At the r2SCAN level, monoclinic YScAl2N4 (#12) shows an average Al-site bond length (6 nearest neighbors) of 2.138 Å.